Crystal & Space group & Functional & Result \\
\hline
hexagonal HoMn$_{2}$ & #194 & r2SCAN & conventional cell volume 236.2 Å³; number of formula units Z 4 \\
tetragonal niobium tetratelluride (NbTe$_{4}$) & #124 & PBEsol & cell volume 283.2 Å³; number of formula units Z 2 \\
hexagonal CrIn$_{2}$TiO$_{6}$ & #187 & PET-OMat-S (machine-learned potential) & unit cell volume 123.5 Å³; number of formula units Z 1 \\
LiMnPO4 & Pnma & r2SCAN & conventional cell volume 299.6 Å³; number of formula units Z 4 \\
rhombohedral RuNi & #166 & SevenNet-0 (machine-learned potential) & volume of the conventional unit cell (hexagonal axes) 75.44 Å³; number of atoms in the cell 6 \\
YSc2Al2N5 & R3m & r2SCAN & unit cell volume (hexagonal axes) 322.7 Å³; number of formula units Z 3 \\
B2 FeRh & Pm-3m & SCAN & unit cell volume 26.28 Å³; number of formula units Z 1 \\
orthorhombic nitrogen(IV) oxide (NO$_{2}$) & #62 & rev-vdW-DF2 & unit-cell volume 300.0 Å³; number of formula units Z 8; volume per atom 12.50 Å³ \\
zincblende gallium mononitride & - & r2SCAN & unit cell volume (Z = 4) 91.45 Å³ \\
triclinic BiAlSe$_{2}$F$_{4}$ & #1 & r2SCAN+rVV10 & unit-cell volume (64 atoms) 1185 Å³ \\
orthorhombic MgIr$_{2}$PtGaGe & #62 & r2SCAN & unit cell volume (24 atoms) 369.8 Å³; volume per atom 15.41 Å³ \\
Zr2Ta2C3 & R-3m & r2SCAN & cell volume V (hexagonal axes, 21 atoms) 281.2 Å³; volume per atom 13.39 Å³ \\